r²SCAN+rVV10 run on a-Se-S-Ga (35 at.% S and 12 at.% Ga, balance Se) (remark: a learned potential made the glass; this method failed its lab check; its conductivities tend to be low) finished: AF thermal conductivity at 100 K = 0.135 W/mK, AF thermal conductivity at 150 K = 0.142 W/mK, AF thermal conductivity at 200 K = 0.145 W/mK, AF thermal conductivity at 250 K = 0.147 W/mK, AF thermal conductivity at 400 K = 0.149 W/mK, AF thermal conductivity at 500 K = 0.149 W/mK
HSE06 with spin–orbit coupling run on monoclinic Zr₂TiNi₃PdAs₄ (space group No. 6), electron carriers finished: S at carrier concentration 1e+18 cm⁻³ and T = 600 K = -6 uV/K, S at carrier concentration 1e+19 cm⁻³ and T = 600 K = -7 uV/K, S at carrier concentration 1e+20 cm⁻³ and T = 600 K = -15 uV/K, S at carrier concentration 1e+21 cm⁻³ and T = 600 K = -63 uV/K
DFT (r2SCAN) run on Ta2Ge (space group I4/mmm) finished: bulk modulus B0 = 198 GPa
r²SCAN with HSE06 band edges run on cubic bismuth cobalt selenide (BiCoSe) (space group No. 198), point defect Hᵢ, at the chemical potential limit most favorable to the defect finished: formation energy at the VBM for charge state +1 = 0.65 eV, formation energy at the VBM for charge state 0 = 1.44 eV